Compound & Symmetry & Functional & Result \\
\hline
trigonal MgPb3Sn2Te6 & No. 156 & GGA-PBEsol & unit-cell volume (12 atoms) 376.9 Å³ \\
orthorhombic PtNiGeSi & No. 26 & SevenNet-0 (machine-learned potential) & unit-cell volume 115.9 Å³; number of atoms in the cell 8; volume per atom 14.49 Å³ \\
LuIrCoIn & F-43m & optB86b-vdW & conventional cell volume 267.9 Å³; number of formula units Z 4 \\
monoclinic AlVNb2O8 & No. 8 & GGA-PBEsol & unit cell volume (Z = 2) 291.0 Å³ \\